formula; symmetry; system; functional; result; measured
Pd5Ag2Te; I4mm; -; HSE06; theoretical band gap 0.00 eV; -
ZrNbSb; I4/mmm; -; r2SCAN; bulk modulus 133 GPa; -
BiP3O9; P21/c; -; r2SCAN; "nearest neighbours (P–O) 1.48 Å; nearest neighbours (Bi–O) 2.24 Å"; -
CaNi6In6; Immm; -; r2SCAN; theoretical band gap 0.00 eV; -
LaTe(100) [Fm-3m]/Zr(0001) [P63/mmc] junction; -; -; r²SCAN+rVV10; "work of separation 1.78 J/m²; shortest distance across 2.88 Å; contact potential -1.55 eV"; -
Bi4Te3Se3; R3m; (0001) surface; r²SCAN+rVV10; surface energy 0.16 J/m²; -
NiAu2F8; P21/c; at T = 300 K; r²SCAN+U; "lattice thermal conductivity within one 100 nm grain (a) 2.1 W/(m K); lattice thermal conductivity within one 100 nm grain (b) 0.78 W/(m K); lattice thermal conductivity within one 100 nm grain (c) 1.6 W/(m K)"; -
monoclinic HfO2; P21/c; -; r2SCAN; isochoric specific heat at 298 K 0.268 J/(g K); -
PtGe; P213; -; PBEsol; lowest optical phonon at the zone centre (negative if imaginary) 39.35 cm⁻¹; -
hexagonal YInO3; P63cm; substitutional Mg on the In site (MgIn), growth conditions most conducive to defect formation; r²SCAN with HSE06 band edges; formation energy with Fermi level at valence band top (charge -1) 2.44 eV; -
MoNi2Cu; P4/mmm; -; MS-B86bl; density of states within about 0.2 eV of the Fermi level 0.710 states/eV per atom; -
w-BN; -; -1% (11-20) biaxial strain; HSE06+BSE; "binding energy of the lowest direct exciton 0.556 eV; refractive index at 589 nm with excitons 2.189"; "unstrained BN (hBN, P63/mmc): exciton binding energy 149 meV (single crystal, optical absorption and cathodoluminescence); unstrained BN (phase not stated): refractive index 2.1 (long-wavelength electronic limit)"